First-principles data

Formula, Symmetry, Theory, Result
Al1 Ga2 O6 Sc1, #146, PBEsol, cell volume (hexagonal axes) 297.4 Å³; number of atoms in the cell 30; volume per atom 9.914 Å³
FrCsAu6Se4, C2/m, PET-MAD-S 1.6 (machine-learned potential), unit-cell volume (Z = 2) 748.7 Å³
H1 In1 O5 Se1, #2, r2SCAN, unit cell volume (Z = 2) 213.8 Å³
Co2 Ni1 Sn2, #160, PBEsol, "conventional cell volume (hexagonal axes, Z = 3) 212.0 Å³; volume per atom 14.13 Å³"
Co1 In2 Pd1 Ti2 Zn2, #115, r2SCAN+rVV10, volume of the conventional unit cell (Z = 1) 122.9 Å³; volume per atom 15.36 Å³
Co3 Fe1 Ti12, #12, PBEsol, conventional cell volume 457.4 Å³; number of formula units Z 2
Os1 S1 Si1, #31, r2SCAN+rVV10, cell volume V 91.20 Å³; number of atoms in the cell 6
Al3 As5 Bi1 Ga3, #156, PBE, cell volume (Z = 1) 301.8 Å³
Ca2 Cd1 P1 Sb1, #36, SCAN+rVV10, unit cell volume (Z = 4) 530.9 Å³
Mo4 Nb2 Ta1 W1, #10, r2SCAN, unit cell volume (Z = 1) 131.4 Å³
TiPtSi2, Pmn21, PBEsol, cell volume 113.3 Å³; number of atoms in the cell 8
In2 N1 Ti2, #166, r2SCAN, "volume of the unit cell (hexagonal axes, 15 atoms) 246.7 Å³; volume per atom 16.45 Å³"
Pr2PtO4, I4/mmm, r2SCAN, volume of the conventional unit cell (Z = 2) 204.7 Å³; volume per atom 14.62 Å³
Co1 Pd3, #221, r2SCAN, cell volume V 56.96 Å³; number of atoms in the cell 4
Cs2HfI6, Fm-3m, HSE06, cell volume V 1694 Å³; number of formula units Z 4
Cd1 Hg1 Se3 Zn1, #44, PET-OMat-S (machine-learned potential), unit cell volume 335.6 Å³; number of atoms in the cell 12; volume per atom 27.97 Å³
bismuth niobate (BiNbO₄), #15, PET-MAD-S 1.6 (machine-learned potential), unit cell volume (Z = 4) 316.0 Å³; volume per atom 13.17 Å³
Al2 Ga1 In1 Se3 Te1, #8, PBE+D3(BJ), unit cell volume 433.6 Å³; number of atoms in the cell 16
Al2 O5 Si1, #58, r2SCAN, conventional cell volume (Z = 4) 341.4 Å³
C16 Zr₂Fe, -, r2SCAN, unit cell volume (Z = 4) 228.1 Å³
Nb1 Ru2 Ti1, #225, PBE, volume of the unit cell (16 atoms) 244.7 Å³
Ru5Pt, P-6m2, PBEsol, volume of the unit cell 81.74 Å³; number of formula units Z 1
As1 Cs1 O3, #114, r2SCAN, cell volume V 805.6 Å³; number of atoms in the cell 40
Se1 Te5 Zr3, #156, rev-vdW-DF2, conventional cell volume 260.9 Å³; number of formula units Z 1